First-principles data

- intermetallic YScGa (space group P-62m, No. 189): r2SCAN meta-GGA interband ε_2 at 3 eV 9.3, interband ε_2 at 5 eV 7.1
- amorphous Si68H20N12 at 2.412 g/cm³: r2SCAN+rVV10 (remark: a learned potential made the glass) harmonic vibrational heat capacity per unit mass at 100 K 0.283 kJ/(kg K), harmonic vibrational heat capacity per unit mass at 150 K 0.453 kJ/(kg K), harmonic vibrational heat capacity per unit mass at 200 K 0.592 kJ/(kg K), harmonic vibrational heat capacity per unit mass at 250 K 0.700 kJ/(kg K), harmonic vibrational heat capacity per unit mass at room temperature 0.783 kJ/(kg K), harmonic vibrational heat capacity per unit mass at 400 K 0.894 kJ/(kg K)
- FOY (space group Pnma, No. 62): r2SCAN meta-GGA mean onsite force constant of the yttrium atoms 257 N/m, mean onsite force constant of the oxygen atoms 197 N/m, mean onsite force constant of the fluorine atoms 83 N/m
- Ba2N8Si5 (space group Pmn21, No. 31), Al_{Si} center, Wyck. 4b, frac. coords. 0.25 0.66 0.19: r2SCAN with HSE06 band edges luminescence band width at room temperature for capture of an electron by the defect with charge 0 0.58 eV
- bismuth hafnium titanium oxide (Bi2Hf31Ti11O88) (space group P1, No. 1): HSE06 hybrid DFT calculated energy gap 1.75 eV
- intermetallic MgZn10In (space group Pmmm, No. 47): r2SCAN meta-GGA mass density 6.67 g/cm³
- half-Heusler RhSbZr: HSE06 hybrid DFT calculated direct band gap 2.49 eV, calculated band-gap energy (incl. SOC) 1.49 eV, calculated SOC-corrected minimum direct gap 2.44 eV
- skippenite (Bi2Se2Te): r2SCAN+D4 total magnetic moment per atom 0.00 Bohr magnetons per atom
- cubic O2Zr (space group Fm-3m, No. 225): r2SCAN meta-GGA frequency ω of the strongest infrared-active mode 243 1/cm, integrated intensity of the strongest infrared absorption band 3987 km/mol, total infrared absorption intensity 3987 km/mol, largest ω_LO among the polar modes 665 1/cm [experiment: zone-centre LO phonon = 680 cm⁻¹ (fluorite)]
- FPSrZn (space group P4/nmm, No. 129): r2SCAN meta-GGA bulk-to-shear modulus ratio 1.71, longitudinal sound velocity 5.01 km/s, shear sound velocity 2.87 km/s, mean sound speed 3.19 km/s, T_D 361 K, glass limit of κ_lat 0.87 W m⁻¹ K⁻¹
- intermetallic TaFeRhZn (space group F-43m, No. 216): r2SCAN meta-GGA (remark: metallic, and in good metals electrons carry most of the heat) bulk-to-shear modulus ratio 1.66, longitudinal sound velocity 4.26 km/s, shear sound velocity 2.46 km/s, mean sound speed 2.73 km/s, T_D 338 K, glass limit of κ_lat 0.88 W m⁻¹ K⁻¹
- B20 RuSi, (201) slab: r2SCAN meta-GGA surface energy σ 2.33 J/m²
- Na2O5Te2 (space group C2/c, No. 15), (100) slab, outermost layer O, subsurface NaO, from the bulk band edges: HSE06 hybrid DFT E_vac − E_VBM 6.16 eV
- intermetallic CrRh4Ir (space group Cmmm, No. 65): r2SCAN meta-GGA bulk elastic modulus 262 GPa
- barium lanthanum vanadium oxide (BaLa2V2O7) (space group I4/mmm, No. 139): r2SCAN meta-GGA mass density 6.56 g/cm³, formation energy ΔE_cp relative to the most competing phases -22 meV atom⁻¹, atomization energy per atom 6.50 eV atom⁻¹
- Cs3TbF6 (space group Fm-3m), holes: HSE06 hybrid DFT thermopower S with 1e+18 carriers/cm³ at 600 K 858 μV/K, thermopower S with 1e+19 carriers/cm³ at 600 K 660 μV/K, thermopower S with 1e+20 carriers/cm³ at 600 K 461 μV/K, thermopower S with 1e+21 carriers/cm³ at 600 K 260 μV/K